Computed values

At the r2SCAN level, intermetallic Fe$_2$Ni$_3$Rh$_3$ (space group Pmmm) shows an iron 3d density of states at the Fermi energy per eV per iron atom of 0.30, a nickel 3d density of states at the Fermi energy per eV per nickel atom of 0.56 and a rhodium 4d density of states at the Fermi energy per eV per rhodium atom of 0.70. At the r2SCAN level, Pd3Au2Bi2 (space group C2/m) shows a palladium 4d density of states at the Fermi energy per eV per palladium atom of 0.21, a gold 5d density of states at the Fermi energy per eV per gold atom of 0.075, a bismuth 6s density of states at the Fermi energy per eV per bismuth atom of 0.042 and a bismuth 6p density of states at the Fermi energy per eV per bismuth atom of 0.39. According to r2SCAN, titanium tantalum boride (TiTa$_2$B$_4$) (space group Immm) has a titanium 3d density of states at the Fermi energy per eV per titanium atom of 0.35, a tantalum 5d density of states at the Fermi energy per eV per tantalum atom of 0.32 and a boron 2p density of states at the Fermi energy per eV per boron atom of 0.050. At the r2SCAN level, intermetallic CaY$_2$Au$_3$ (space group P4/mmm) shows a calcium 3d density of states at the Fermi energy per eV per calcium atom of 0.42, an yttrium 4d density of states at the Fermi energy per eV per yttrium atom of 0.76 and a gold 5d density of states at the Fermi energy per eV per gold atom of 0.079.